InGaSeTe (P-6m2) by PBE+D3(BJ) → unit-cell volume 235.5 Å³, number of formula units Z 2, volume per atom 29.43 Å³
GaCuPt (Pnma) by DFT (r2SCAN) → unit-cell volume (12 atoms) 165.1 Å³
CrRb2Cl4 (Cmce) by r2SCAN+U → unit-cell volume 828.8 Å³, number of formula units Z 4
PtRh6 (C2/m) by hybrid DFT (HSE06) → unit-cell volume 192.1 Å³, number of formula units Z 2